Simulation summary

Within r2SCAN meta-GGA, Ni1 Sc8 Sn2 (C2/m) is found to have a density of states at the Fermi level with spin-orbit coupling of 0.86 per eV per atom.
Ag3 Al4 Au1 La2 (P4̄m2) was studied in r2SCAN meta-GGA, where its 5d orbital population per Au atom (occupied states) equals 9.6, its occupied Au 5d band center relative to the Fermi level equals -5.10 eV, its 3p orbital population per Al atom (occupied states) equals 2.4 and its occupied Al 3p band center relative to the Fermi level equals -2.49 eV.
BiThNTe2 (P4/nmm) was studied in r²SCAN+rVV10 shifted to the HSE06 gap, where its RI (long-wavelength limit) equals 4.67, its optical dielectric constant equals 21.8, its index of refraction at 589 nm equals 2.70, its zero-frequency electronic birefringence Δn(0) equals 1.575, its optical anisotropy Δn (589 nm) equals 1.841 and its direct-transition absorption onset at α = 1 × 10⁴ cm⁻¹ equals 0.87 eV.
As2 Si2 Ta1 W1 (P4mm) was studied in r2SCAN meta-GGA, where its DOS within ~0.2 eV of E_F equals 0.254 states/eV per atom, its direction-averaged Drude plasma frequency equals 3.398 eV, its in-plane Drude plasma frequency equals 3.695 eV, its intraband plasma frequency ω_p (E ∥ c) equals 2.706 eV, its directionally averaged resistivity–mean free path product equals 22.92 10⁻¹⁶ Ω m² and its ρλ perpendicular to the c-axis equals 19.38 10⁻¹⁶ Ω m².
PtSe2F (P-1) (at 300 K) was studied in r²SCAN+rVV10, where its a-axis κ_ph within one 100 nm crystallite equals 3.5 W/mK, its phonon thermal conductivity in the b direction inside one 100 nm grain equals 4.3 W/mK and its c-axis κ_ph within one 100 nm crystallite equals 0.79 W/mK.
Within PBEsol on HSE06 bands + spin-orbit coupling, electron carriers in 2H-WTe₂ (P6₃/mmc) (remark: Along at least one direction, the mobility isn't converged) is found to have an a-axis drift mobility (300 K) of 170 cm² V⁻¹ s⁻¹ and a μ_drift (∥ c, 300 K) of 120 cm² V⁻¹ s⁻¹.
Within r2SCAN meta-GGA, Hg1 Mg1 S2 (Cm) (for T = 300 K) is found to have a median heat-carrier MFP of 9.7 nm, a median heat-carrier speed of 2.0 km s⁻¹ and a median τ of heat-carrying phonons of 3.5 ps.
Ge3 S4 Tl2 (P3̄m1) (orbitals: Ge S Tl) was studied in r²SCAN+rVV10, where its Tl p-orbital character of the VBM in the freestanding monolayer equals 12 %, its relative Ge-s weight at the conduction band edge of the isolated layer equals 0.00 %, its Ge p-projected share of the lowest unoccupied states of the isolated monolayer equals 25 %, its relative S-s weight at the conduction band edge of the isolated layer equals 17 %, its S p-projected share of the lowest unoccupied states of the isolated monolayer equals 2 % and its relative Tl-s weight at the conduction band edge of the isolated layer equals 0.00 %.
Within HSE06 hybrid DFT, Ni5 O8 (Imm2) is found to have a calculated bandgap energy of 1.49 eV.
Br6 Po1 Rb2 (I4/m) was studied in r²SCAN+rVV10, where its hole effective mass in the ab plane equals 1.3 m_0 and its hole effective mass along c equals 13 m_0.
Mg4Rh5Ge (P4/mmm) was studied in r2SCAN meta-GGA, where its volume-normalized absorption cross section of a small nanosphere in water (400–700 nm) equals 23 μm²/μm³ and its volume-normalized absorption cross section of a small nanosphere in water (700–1350 nm) equals 6.5 μm²/μm³.
Cu1 Li2 O2 (Immm) (u: 10.2, double counting: following, bands: pbesol, kelvin: 600) was studied in PBEsol+DMFT at 600 K with U = 10.2 eV, where its proportion of states on the magnetic ions at the poorer edge of the DMFT band gap, defined as 0 if the gap is absent or set by a broad band equals 39 %.
Within r²SCAN+rVV10, a-Zr₁₆.₉Hf₁₄.₂La₂.₇O₆₆.₂ (remark: a learned potential made the glass) is found to have an ion-clamped dielectric constant of 4.52 and a static dielectric constant of 24.3.
Experiment gives LuFe2O4 (Pm) a bulk modulus of 170 GPa (M2 monoclinic Pm high-pressure form, powder, 298 K, high-pressure phase, extrapolated to zero pressure, synchrotron XRD). LuFe2O4 (Pm) was studied in r²SCAN+U, where its shear modulus equals 73.7 GPa, its Young's modulus of elasticity equals 193 GPa, its Poisson coefficient equals 0.31, its mass density equals 7.46 g/cm³, its bulk modulus (K) equals 160 GPa and its universal anisotropy equals 0.42.
In2 Mg1 Y1 (P4/mmm) was studied in r2SCAN meta-GGA, where its DOS(E_F) equals 0.29 per eV per atom.
Within HSE06 hybrid DFT, C4 Ta1 V2 W1 (Pmm2) is found to have a ΔH_f of -0.39 eV per atom.
Ba3 Ir4 Sn16 (I4/mmm) was studied in r2SCAN meta-GGA, where its Drude plasma energy ħΩ_p equals 2.66 eV, its rms electron group velocity at E_F equals 3.81 ×10⁵ m/s, its ρ_0λ product equals 29.0 ×10⁻¹⁶ Ω m², its lowest free-carrier plasma energy equals 2.58 eV, its ω_p,max equals 2.80 eV and its resistivity scaling figure of merit ρλ for the best axis equals 25.3 ×10⁻¹⁶ Ω m².
Within r²SCAN with HSE06 band edges, V_{O} in Lu2 O6 W1 (P2₁2₁2₁) (4a (0.09, 0.84, 0.03)) is found to have an E(+/2+) - E_VBM of 3.88 eV, an E_CBM - E(+/2+) of 1.08 eV, an E(0/+) - E_VBM of 3.92 eV, an E_CBM - E(0/+) of 1.05 eV, an E(-/0) - E_VBM of 4.43 eV and an E_CBM - E(-/0) of 0.53 eV.
C₉H₈BrNS (P1̄) was studied in TASK, where its directional harmonic mean hole mass ⟨1/m_h*⟩⁻¹ equals 2.768 m_0.
Within r²SCAN+U, Cd2 Cr2 O7 (P1̄) is found to have a ΔH_f of -1.69 eV per atom.
a-IGO (In:Ga = 70:30) was studied in r²SCAN+rVV10 (remark: a learned potential made the glass; this method failed its lab check; its conductivities tend to be low), where its κ_AF at 300 K equals 0.773 W/mK and its thermal diffusivity coefficient at 300 K equals 0.311 mm²/s.
Fe1 Pt1 Sn2 Ta2 (I4̄2d) (for T = 600 K) was studied in r2SCAN meta-GGA, where its median heat-carrier MFP equals 36 nm, its median heat-carrier speed equals 2.4 km s⁻¹ and its median τ of heat-carrying phonons equals 13 ps.
Within r2SCAN meta-GGA, Na4 O5 Sb1 (I4) is found to have an electron effective mass m* of 2.80 m_0.
Within r²SCAN+rVV10, As1 Ba1 Na1 (P6̄2m) is found to have a formation energy relative to the convex hull of 0.0 meV atom⁻¹, an energy of cohesion of 3.22 eV per atom and a mass density of 4.37 g/cm³.